LaCu2Ga [P63/mmc]; DFT-r2SCAN; minimum Cu–Ga interatomic distance: 2.48 Å; minimum La–Cu interatomic distance: 2.99 Å
trigonal FrBiCdCl₆ [P312]; r2SCAN+rVV10; minimum Cd–Cl interatomic distance: 2.64 Å; minimum Bi–Cl interatomic distance: 2.72 Å; minimum Fr–Cl interatomic distance: 3.51 Å